Computed values

Q: What does r2SCAN with spin–orbit coupling give for electrons in 6-MnP4 (remark: The undoped crystal's own electrons and holes change the coefficient by 10 μV/K or more up to 10¹⁸ per cm³ at 600 K and up to 10²⁰ at 900 K, and the second set's often at heavier doping and lower temperature too. Those values, of which some even have their sign reversed, hang on the gap, and on giving electrons and holes the same relaxation time. r2SCAN usually makes a gap too narrow)?
A: The thermopower S with 1e+20 carriers/cm³ at 900 K is -356 μV K⁻¹ and the thermopower S with 1e+21 carriers/cm³ at 900 K is -177 μV K⁻¹.

Task: estimate the r2SCAN with spin–orbit coupling result for electrons in Cu2AgPS4 [Pmn21, orthorhombic].
Answer: thermopower S with 1e+18 carriers/cm³ at 900 K -655 μV K⁻¹, thermopower S with 1e+19 carriers/cm³ at 900 K -460 μV K⁻¹, thermopower S with 1e+20 carriers/cm³ at 900 K -282 μV K⁻¹ and thermopower S with 1e+21 carriers/cm³ at 900 K -137 μV K⁻¹

Q: What does r2SCAN with spin–orbit coupling give for electrons in PdSO3 [P21/m, monoclinic] (remark: The undoped crystal's own electrons and holes change the coefficient by 10 μV/K or more up to 10¹⁸ per cm³ at 900 K, and the second set's often at heavier doping and lower temperature too. Those values hang on the gap, and on giving electrons and holes the same relaxation time. r2SCAN usually makes a gap too narrow. HSE06 gives these bands a gap of 2.38 eV)?
A: The thermopower S with 1e+18 carriers/cm³ at 900 K is -594 μV K⁻¹, the thermopower S with 1e+19 carriers/cm³ at 900 K is -454 μV K⁻¹, the thermopower S with 1e+20 carriers/cm³ at 900 K is -259 μV K⁻¹ and the thermopower S with 1e+21 carriers/cm³ at 900 K is -102 μV K⁻¹.

Q: What does HSE06 with spin–orbit coupling give for electrons in ZrTe3 [P21/m, monoclinic]?
A: The thermopower S with 1e+18 carriers/cm³ at 900 K is -52 μV K⁻¹, the thermopower S with 1e+19 carriers/cm³ at 900 K is -52 μV K⁻¹, the thermopower S with 1e+20 carriers/cm³ at 900 K is -50 μV K⁻¹ and the thermopower S with 1e+21 carriers/cm³ at 900 K is -31 μV K⁻¹.

Task: estimate the r2SCAN with spin–orbit coupling result for holes in Zn2AgBO4 [I-42m, tetragonal] (remark: The undoped crystal's own electrons and holes change the coefficient by 10 μV/K or more up to 10¹⁹ per cm³ at 900 K, and the second set's often at heavier doping and lower temperature too. Those values hang on the gap, and on giving electrons and holes the same relaxation time. r2SCAN usually makes a gap too narrow. HSE06 gives these bands a gap of 2.09 eV).
Answer: thermopower S with 1e+18 carriers/cm³ at 900 K 133 μV K⁻¹, thermopower S with 1e+19 carriers/cm³ at 900 K 602 μV K⁻¹, thermopower S with 1e+20 carriers/cm³ at 900 K 421 μV K⁻¹ and thermopower S with 1e+21 carriers/cm³ at 900 K 225 μV K⁻¹

Q: What does HSE06 with spin–orbit coupling give for electrons in NaKS [Pnma, orthorhombic]?
A: The thermopower S with 1e+18 carriers/cm³ at 900 K is -484 μV K⁻¹, the thermopower S with 1e+19 carriers/cm³ at 900 K is -289 μV K⁻¹ and the thermopower S with 1e+20 carriers/cm³ at 900 K is -119 μV K⁻¹.

Task: estimate the HSE06 with spin–orbit coupling result for electrons in ordered In1.5Ga0.5O3 [Cmc21, orthorhombic].
Answer: thermopower S with 1e+18 carriers/cm³ at 900 K -440 μV K⁻¹, thermopower S with 1e+19 carriers/cm³ at 900 K -247 μV K⁻¹ and thermopower S with 1e+20 carriers/cm³ at 900 K -91 μV K⁻¹

Q: What does r2SCAN with spin–orbit coupling give for holes in α-Ta2C (remark: The undoped crystal's own electrons and holes change the coefficient by 10 μV/K or more up to 10²¹ per cm³ at 300 K, up to 10²¹ at 600 K and up to 10²¹ at 900 K, and the second set's often at heavier doping and lower temperature too. Those values, of which some even have their sign reversed, hang on the overlap, and on giving electrons and holes the same relaxation time. r2SCAN can close a real gap. HSE06 gives these bands no gap)?
A: The thermopower S with 1e+18 carriers/cm³ at 900 K is -67 μV K⁻¹, the thermopower S with 1e+19 carriers/cm³ at 900 K is -67 μV K⁻¹, the thermopower S with 1e+20 carriers/cm³ at 900 K is -67 μV K⁻¹ and the thermopower S with 1e+21 carriers/cm³ at 900 K is -62 μV K⁻¹.

Task: estimate the r2SCAN with spin–orbit coupling result for electrons in ordered Ga0.25Al0.75N [P-43m, cubic].
Answer: thermopower S with 1e+18 carriers/cm³ at 900 K -633 μV K⁻¹, thermopower S with 1e+19 carriers/cm³ at 900 K -435 μV K⁻¹, thermopower S with 1e+20 carriers/cm³ at 900 K -242 μV K⁻¹ and thermopower S with 1e+21 carriers/cm³ at 900 K -84 μV K⁻¹

Task: estimate the HSE06 with spin–orbit coupling result for electrons in Ca3P3N7 [P2/c, monoclinic].
Answer: thermopower S with 1e+18 carriers/cm³ at 900 K -748 μV K⁻¹, thermopower S with 1e+19 carriers/cm³ at 900 K -549 μV K⁻¹, thermopower S with 1e+20 carriers/cm³ at 900 K -353 μV K⁻¹ and thermopower S with 1e+21 carriers/cm³ at 900 K -166 μV K⁻¹

Q: What does HSE06 with spin–orbit coupling give for holes in Al10MgO16 [R3m, rhombohedral] (remark: The holes are so heavy that they may hop rather than move in bands, which the calculation assumes)?
A: The thermopower S with 1e+18 carriers/cm³ at 900 K is 812 μV K⁻¹, the thermopower S with 1e+19 carriers/cm³ at 900 K is 613 μV K⁻¹, the thermopower S with 1e+20 carriers/cm³ at 900 K is 415 μV K⁻¹ and the thermopower S with 1e+21 carriers/cm³ at 900 K is 215 μV K⁻¹.

Task: estimate the r2SCAN with spin–orbit coupling result for electrons in SiSeS [C2/m].
Answer: thermopower S with 1e+18 carriers/cm³ at 900 K -666 μV K⁻¹, thermopower S with 1e+19 carriers/cm³ at 900 K -468 μV K⁻¹, thermopower S with 1e+20 carriers/cm³ at 900 K -273 μV K⁻¹ and thermopower S with 1e+21 carriers/cm³ at 900 K -111 μV K⁻¹

Task: estimate the r2SCAN with spin–orbit coupling result for holes in BeCsF3 [Pnma, orthorhombic] (remark: The holes are so heavy that they may hop rather than move in bands, which the calculation assumes).
Answer: thermopower S with 1e+18 carriers/cm³ at 900 K 888 μV K⁻¹, thermopower S with 1e+19 carriers/cm³ at 900 K 690 μV K⁻¹, thermopower S with 1e+20 carriers/cm³ at 900 K 492 μV K⁻¹ and thermopower S with 1e+21 carriers/cm³ at 900 K 294 μV K⁻¹

Task: estimate the HSE06 with spin–orbit coupling result for electrons in Tl2Te3 [C2/c].
Answer: thermopower S with 1e+18 carriers/cm³ at 900 K -358 μV K⁻¹, thermopower S with 1e+19 carriers/cm³ at 900 K -391 μV K⁻¹, thermopower S with 1e+20 carriers/cm³ at 900 K -224 μV K⁻¹ and thermopower S with 1e+21 carriers/cm³ at 900 K -76 μV K⁻¹

Q: What does r2SCAN with spin–orbit coupling give for electrons in NbBr4 [C2/m] (remark: The undoped crystal's own electrons and holes change the coefficient by 10 μV/K or more up to 10¹⁸ per cm³ at 900 K, and the second set's often at heavier doping and lower temperature too. Those values hang on the gap, and on giving electrons and holes the same relaxation time. r2SCAN usually makes a gap too narrow. HSE06 gives these bands a gap of 1.75 eV)?
A: The thermopower S with 1e+18 carriers/cm³ at 900 K is -559 μV K⁻¹, the thermopower S with 1e+19 carriers/cm³ at 900 K is -516 μV K⁻¹, the thermopower S with 1e+20 carriers/cm³ at 900 K is -327 μV K⁻¹ and the thermopower S with 1e+21 carriers/cm³ at 900 K is -132 μV K⁻¹.

Q: What does r2SCAN with spin–orbit coupling give for electrons in SrB2S4 [R-3, rhombohedral]?
A: The thermopower S with 1e+18 carriers/cm³ at 900 K is -774 μV K⁻¹, the thermopower S with 1e+19 carriers/cm³ at 900 K is -575 μV K⁻¹, the thermopower S with 1e+20 carriers/cm³ at 900 K is -377 μV K⁻¹ and the thermopower S with 1e+21 carriers/cm³ at 900 K is -177 μV K⁻¹.

Q: What does HSE06 with spin–orbit coupling give for electrons in BaCuSF [P4/nmm]?
A: The thermopower S with 1e+18 carriers/cm³ at 900 K is -569 μV K⁻¹, the thermopower S with 1e+19 carriers/cm³ at 900 K is -372 μV K⁻¹, the thermopower S with 1e+20 carriers/cm³ at 900 K is -184 μV K⁻¹ and the thermopower S with 1e+21 carriers/cm³ at 900 K is -74 μV K⁻¹.

Q: What does r2SCAN with spin–orbit coupling give for electrons in La5SrF17 [P1, triclinic] (remark: The electrons are so heavy that they may hop rather than move in bands, which the calculation assumes)?
A: The thermopower S with 1e+18 carriers/cm³ at 900 K is -911 μV K⁻¹, the thermopower S with 1e+19 carriers/cm³ at 900 K is -712 μV K⁻¹, the thermopower S with 1e+20 carriers/cm³ at 900 K is -514 μV K⁻¹ and the thermopower S with 1e+21 carriers/cm³ at 900 K is -315 μV K⁻¹.

Q: What does r2SCAN with spin–orbit coupling give for holes in Pd3Ca2O8 [R-3m, rhombohedral] (remark: The undoped crystal's own electrons and holes change the coefficient by 10 μV/K or more up to 10¹⁹ per cm³ at 900 K, and the second set's often at heavier doping and lower temperature too. Those values, of which some even have their sign reversed, hang on the gap, and on giving electrons and holes the same relaxation time. r2SCAN usually makes a gap too narrow. HSE06 gives these bands a gap of 2.78 eV; The holes are so heavy that they may hop rather than move in bands, which the calculation assumes)?
A: The thermopower S with 1e+18 carriers/cm³ at 900 K is -140 μV K⁻¹, the thermopower S with 1e+19 carriers/cm³ at 900 K is 603 μV K⁻¹, the thermopower S with 1e+20 carriers/cm³ at 900 K is 450 μV K⁻¹ and the thermopower S with 1e+21 carriers/cm³ at 900 K is 255 μV K⁻¹.

Task: estimate the HSE06 with spin–orbit coupling result for electrons in GeAsS [Pnna, orthorhombic].
Answer: thermopower S with 1e+18 carriers/cm³ at 900 K -704 μV K⁻¹, thermopower S with 1e+19 carriers/cm³ at 900 K -505 μV K⁻¹, thermopower S with 1e+20 carriers/cm³ at 900 K -309 μV K⁻¹ and thermopower S with 1e+21 carriers/cm³ at 900 K -125 μV K⁻¹

Task: estimate the r2SCAN with spin–orbit coupling result for electrons in Al2Si2O7 [C2/c, monoclinic].
Answer: thermopower S with 1e+18 carriers/cm³ at 900 K -531 μV K⁻¹, thermopower S with 1e+19 carriers/cm³ at 900 K -334 μV K⁻¹ and thermopower S with 1e+20 carriers/cm³ at 900 K -153 μV K⁻¹

Task: estimate the HSE06 with spin–orbit coupling result for holes in HfSnO4 [Cmmm].
Answer: thermopower S with 1e+18 carriers/cm³ at 900 K 721 μV K⁻¹, thermopower S with 1e+19 carriers/cm³ at 900 K 523 μV K⁻¹, thermopower S with 1e+20 carriers/cm³ at 900 K 328 μV K⁻¹ and thermopower S with 1e+21 carriers/cm³ at 900 K 157 μV K⁻¹

Task: estimate the HSE06 with spin–orbit coupling result for holes in Sb2Se3 [C2/m, monoclinic].
Answer: thermopower S with 1e+19 carriers/cm³ at 900 K 470 μV K⁻¹, thermopower S with 1e+20 carriers/cm³ at 900 K 302 μV K⁻¹ and thermopower S with 1e+21 carriers/cm³ at 900 K 138 μV K⁻¹

Task: estimate the r2SCAN with spin–orbit coupling result for electrons in CdMg2Se3 [Cc, monoclinic].
Answer: thermopower S with 1e+18 carriers/cm³ at 900 K -432 μV K⁻¹, thermopower S with 1e+19 carriers/cm³ at 900 K -240 μV K⁻¹ and thermopower S with 1e+20 carriers/cm³ at 900 K -88 μV K⁻¹

Task: estimate the r2SCAN with spin–orbit coupling result for electrons in PbCuY [P63mc, hexagonal] (remark: The undoped crystal's own electrons and holes change the coefficient by 10 μV/K or more up to 10²¹ per cm³ at 300 K, up to 10²¹ at 600 K and up to 10²¹ at 900 K, and the second set's often at heavier doping and lower temperature too. Those values hang on the overlap, and on giving electrons and holes the same relaxation time. r2SCAN can close a real gap. HSE06 gives these bands no gap).
Answer: thermopower S with 1e+18 carriers/cm³ at 900 K -35 μV K⁻¹, thermopower S with 1e+19 carriers/cm³ at 900 K -35 μV K⁻¹, thermopower S with 1e+20 carriers/cm³ at 900 K -37 μV K⁻¹ and thermopower S with 1e+21 carriers/cm³ at 900 K -44 μV K⁻¹

Q: What does r2SCAN with spin–orbit coupling give for holes in Sn2Mg3O7 [Cmc21, orthorhombic] (remark: The holes are so heavy that they may hop rather than move in bands, which the calculation assumes)?
A: The thermopower S with 1e+18 carriers/cm³ at 900 K is 897 μV K⁻¹, the thermopower S with 1e+19 carriers/cm³ at 900 K is 698 μV K⁻¹, the thermopower S with 1e+20 carriers/cm³ at 900 K is 500 μV K⁻¹ and the thermopower S with 1e+21 carriers/cm³ at 900 K is 302 μV K⁻¹.

Task: estimate the r2SCAN with spin–orbit coupling result for holes in Ga8As7N [F-43m, cubic] (remark: The undoped crystal's own electrons and holes change the coefficient by 10 μV/K or more up to 10²⁰ per cm³ at 300 K, up to 10²⁰ at 600 K and up to 10²⁰ at 900 K, and the second set's often at heavier doping and lower temperature too. Those values, of which some even have their sign reversed, hang on the overlap, and on giving electrons and holes the same relaxation time. r2SCAN can close a real gap. HSE06 gives these bands no gap).
Answer: thermopower S with 1e+18 carriers/cm³ at 900 K 7 μV K⁻¹, thermopower S with 1e+19 carriers/cm³ at 900 K 10 μV K⁻¹, thermopower S with 1e+20 carriers/cm³ at 900 K 42 μV K⁻¹ and thermopower S with 1e+21 carriers/cm³ at 900 K 103 μV K⁻¹

Q: What does HSE06 with spin–orbit coupling give for electrons in Ta2O5 [Cm, monoclinic]?
A: The thermopower S with 1e+18 carriers/cm³ at 900 K is -764 μV K⁻¹, the thermopower S with 1e+19 carriers/cm³ at 900 K is -566 μV K⁻¹, the thermopower S with 1e+20 carriers/cm³ at 900 K is -367 μV K⁻¹ and the thermopower S with 1e+21 carriers/cm³ at 900 K is -169 μV K⁻¹.

Q: What does HSE06 with spin–orbit coupling give for holes in ordered Sn0.5Ge0.5Te [Pm, monoclinic]?
A: The thermopower S with 1e+19 carriers/cm³ at 900 K is 239 μV K⁻¹, the thermopower S with 1e+20 carriers/cm³ at 900 K is 219 μV K⁻¹ and the thermopower S with 1e+21 carriers/cm³ at 900 K is 86 μV K⁻¹.

Q: What does r2SCAN with spin–orbit coupling give for electrons in Ca3SbAs [Pmmn] (remark: The undoped crystal's own electrons and holes change the coefficient by 10 μV/K or more up to 10¹⁸ per cm³ at 900 K, and the second set's often at heavier doping and lower temperature too. Those values hang on the gap, and on giving electrons and holes the same relaxation time. r2SCAN usually makes a gap too narrow. HSE06 gives these bands a gap of 1.19 eV)?
A: The thermopower S with 1e+18 carriers/cm³ at 900 K is -629 μV K⁻¹, the thermopower S with 1e+19 carriers/cm³ at 900 K is -499 μV K⁻¹, the thermopower S with 1e+20 carriers/cm³ at 900 K is -309 μV K⁻¹ and the thermopower S with 1e+21 carriers/cm³ at 900 K is -137 μV K⁻¹.

Q: What does r2SCAN with spin–orbit coupling give for electrons in ordered Cd0.2Zn0.8Te0.8S0.2 [Imm2, orthorhombic]?
A: The thermopower S with 1e+18 carriers/cm³ at 900 K is -383 μV K⁻¹, the thermopower S with 1e+19 carriers/cm³ at 900 K is -199 μV K⁻¹ and the thermopower S with 1e+20 carriers/cm³ at 900 K is -91 μV K⁻¹.

Task: estimate the HSE06 with spin–orbit coupling result for holes in Ba3Si2B6O16 [P-1] (remark: The holes are so heavy that they may hop rather than move in bands, which the calculation assumes).
Answer: thermopower S with 1e+18 carriers/cm³ at 900 K 827 μV K⁻¹, thermopower S with 1e+19 carriers/cm³ at 900 K 628 μV K⁻¹, thermopower S with 1e+20 carriers/cm³ at 900 K 430 μV K⁻¹ and thermopower S with 1e+21 carriers/cm³ at 900 K 229 μV K⁻¹